Gd2RhAl6Si4 (R-3m); r²SCAN; unit-cell volume (hexagonal axes, 39 atoms): 757.8 Å³
MgZrO3 (I4/mcm); PET-OMat-S (machine-learned potential); unit cell volume (Z = 4): 254.1 Å³
CaHg2Se3 (Imm2); r2SCAN+rVV10; unit cell volume (Z = 2): 370.8 Å³
BaTcF6 (R-3); r²SCAN; unit cell volume (hexagonal axes): 344.4 Å³; number of atoms in the cell: 24; volume per atom: 14.35 Å³
InPOS3 (P1); MACE-MPA-0 (machine-learned potential); unit cell volume (Z = 1): 145.2 Å³
Co3NiC2 (Pm); PBEsol; conventional cell volume (Z = 1): 53.36 Å³
Ba2CaPd9 (R-3m); r²SCAN; unit cell volume (hexagonal axes): 710.6 Å³; number of formula units Z: 3
ordered CuCl0.5Br0.5 (Amm2); PBEsol; conventional cell volume: 136.7 Å³; number of atoms in the cell: 8
MgSc2SiO6 (R-3); OFR2; cell volume V (hexagonal axes, Z = 3): 294.4 Å³
GaAlN2 (P3m1); PET-MAD-S 1.6 (machine-learned potential); unit-cell volume: 43.62 Å³; number of formula units Z: 1
GeSi5 (Pmn21); HSE06; cell volume V: 246.3 Å³; number of formula units Z: 2
Li6Ge2O7 (P-1); r²SCAN; cell volume (Z = 1): 131.1 Å³
C7H8N6O2S (P-1); r2SCAN+rVV10; unit cell volume (Z = 2): 472.8 Å³; volume per atom: 9.850 Å³
Na2Bi2O2SSe (P4mm); r2SCAN+D3(BJ); unit-cell volume: 150.4 Å³; number of atoms in the cell: 8
B7N5Sb2 (I-4m2); PBEsol; cell volume V (Z = 2): 257.8 Å³; volume per atom: 9.207 Å³
Li4Ti2PbSiO10 (P-4m2); SevenNet-l3i5 (machine-learned potential); cell volume: 210.2 Å³; number of formula units Z: 1; volume per atom: 11.68 Å³